DFT results

## Cu(111) deposited on Pt2Si(112) (ThH2 structure)
r2SCAN+rVV10 results
work of separation: 3.08 J m-2
W_ad (capped at 2γ_metal): 3.08 J m-2
contact angle θ: 48 deg
interfacial separation: 2.09 Å

## Mg6NiRh5 [Immm]
r2SCAN with the coupling to phonons results
r2SCAN electronic specific heat coefficient γ, including any spin-orbit correction: 14.13 mJ/(mol K²)